First-principles data

Within r2SCAN+rVV10 with HSE06 band edges, the ThNi2(10-11)/RuAs2(010) interface (remark: this method failed a lab check: a barrier's change between two metals on one substrate) is found to have an n-SBH of 0.03 eV and a p-SBH of 0.97 eV. Within r2SCAN+rVV10 with HSE06 band edges, Ir(001) on ZrSiO4(100) is found to have an n-SBH of 2.47 eV. the interface between RhSi and Si(110), with As segregated at the interface was studied in r2SCAN with HSE06 band edges (remark: this method failed its lab check), where its n-SBH equals 0.35 eV and its p-SBH equals 0.77 eV. I4/mmm In(101) on P3121 GeO2(10-10) was studied in r2SCAN+rVV10 with HSE06 band edges (remark: this method failed a lab check: a barrier's change between two metals on one substrate), where its n-SBH equals 1.79 eV and its p-SBH equals 3.64 eV. Within r2SCAN+rVV10 with HSE06 band edges, the LuS(100)/InVO4(001) interface (remark: this method failed a lab check: a barrier's change between two metals on one substrate) is found to have an n-SBH of 0.393 eV and a p-SBH of 4.26 eV. amorphous Si0.8Al0.2O1.9 on monolayer MoTe2 was studied in r2SCAN with hybrid band edges (remark: a learned potential made the glass; this method failed its lab check), where its CBO (insulator relative to the semiconductor) equals 2.164 eV and its VBO (hole barrier) equals 5.44 eV. Within r2SCAN+rVV10 with HSE06 band edges, P-6m2 WC(10-10) on P-4m2 AlGaAs2(001) [zincblende (100)] (remark: this method failed a lab check: a barrier's change between two metals on one substrate) is found to have an n-SBH of 0.735 eV and a p-SBH of 1.01 eV. P-3m1 Sc2C(0001) on Pca21 Bi2MoO6(110) was studied in r2SCAN+rVV10 with HSE06 band edges (remark: this method failed a lab check: a barrier's change between two metals on one substrate), where its n-SBH equals 0.18 eV and its p-SBH equals 2.86 eV. Hf5Si3 on Ge(110) was studied in r2SCAN with HSE06 band edges, where its n-SBH equals 0.47 eV and its p-SBH equals 0.18 eV. Zn in place of Ga at the interface of ZrB2(0001) on GaN(0001) (2.85×10¹⁴ per cm²) was studied in DFT (r2SCAN) (remark: the cell has a built-in field; a lone dopant may differ; an idealized interface; this method failed its lab check on Si and Ge), where its Φ_Bn equals 1.16 eV and its p-type Schottky barrier height equals 1.19 eV. Within r2SCAN with HSE06 band edges, the interface between RhSi and AlAs(110) (remark: this method failed a lab check: a barrier's change between two contacts on one III–V crystal; this method failed a lab check: a barrier's change between two nitrides or other such compounds on Si or Ge) is found to have an n-SBH of 0.92 eV and a p-SBH of 1.08 eV. Within r2SCAN with HSE06 band edges, the interface between TiSi2 and InAs(100) (remark: this method failed a lab check: a barrier's change between two contacts on one III–V crystal; this method failed a lab check: a barrier's change between two nitrides or other such compounds on Si or Ge) is found to have an n-SBH of -0.467 eV and a p-SBH of 0.717 eV. the Cu(111)/1L-SnS contact was studied in r2SCAN+rVV10 with HSE06 band edges (remark: this method failed a lab check: a barrier's change between two contacts, against spectra), where its n-SBH equals 0.891 eV and its p-SBH equals 1.25 eV. Within r2SCAN with HSE06 band edges, La on ZnSe(001) (remark: this method failed a lab check: a barrier's change between two contacts on one III–V crystal; this method failed a lab check: a barrier's change between two nitrides or other such compounds on Si or Ge) is found to have an n-SBH of 0.39 eV and a p-SBH of 1.90 eV. Within r2SCAN+rVV10 with HSE06 band edges, Ir(001) on ZnO(10−10) (wurtzite structure) is found to have an n-SBH of 0.48 eV. When Ir on ZnO is measured, the Schottky barrier for electrons is 0.69 eV ((0001) face, Zn-terminated, n-type). Within r2SCAN+rVV10 with HSE06 band edges, the VNi3(001)/SiC2N4(100) interface (remark: this method failed a lab check: a barrier's change between two metals on one substrate) is found to have an n-SBH of 2.64 eV and a p-SBH of 2.93 eV.